DFT results

Within r²SCAN, Y2AgAlO5 (P-6m2) is found to have a magnetic moment of 0.00 μB/formula unit.
Ag3 In3 La6 Se16 Zn1 (R3c, #161) was studied in r²SCANh, where its total magnetic moment per formula unit equals 0.00 μB.
NiBe7B2 (I4/mmm) was studied in r²SCAN, where its magnetic moment per formula unit equals 0.00 μB.
Within AM05, Hf2 In2 Mn1 S6 (C2/m, #12) (remark: another spin order may be lower) is found to have a total magnetic moment of 5.00 μB per formula unit.
Al1 Mn3 Ni4 (Im-3m, #229) was studied in GGA-PBE, where its total spin moment equals 12.91 μB per formula unit.
AgNiO2 (silver nickelate) (C2/c, #15) was studied in GGA-PBEsol (remark: another spin order may be lower), where its magnetic moment equals 0.82 μB per formula unit.
Mn2TiS4 (Cm) was studied in GAM (remark: other calculations of this phase find no net moment), where its magnetic moment per formula unit equals 6.10 μB.
CoNiSi2 (Pmm2) was studied in GGA-PBE, where its magnetic moment equals 0.31 μB/formula unit.
Within r²SCAN+rVV10, Cs1 O2 Tl1 (P41212, #92) is found to have a total magnetic moment per formula unit of 0.00 μB.
Within HSE, Ag1 Au2 K1 Se2 (P3121, #152) is found to have a total magnetic moment per formula unit of 0.00 μB.
Within r²SCANh, Ge1 Mg4 O16 Ti5 (Cm, #8) is found to have a total magnetization of 0.00 μB per formula unit.
La4 Sn1 Te3 (Pm-3m, #221) was studied in r²SCAN+rVV10, where its total spin moment equals 0.00 μB per formula unit.
Cr1 Mn3 O6 (R3, #146) was studied in GGA-PBE (remark: another spin order may be lower), where its magnetic moment equals 3.0 μB/formula unit.
Within r²SCAN, In1 Mo3 Se3 (P63/m, #176) is found to have a total magnetic moment per formula unit of 0.00 μ_B.
K1 Nb1 O6 Sr1 V1 (Fddd, #70) was studied in r²SCAN, where its total magnetic moment equals 0.00 μB/formula unit.
Bi2WO6 (bismuth tungstate) (C2/m, #12) was studied in r²SCAN, where its net moment per formula unit equals 0.00 μB.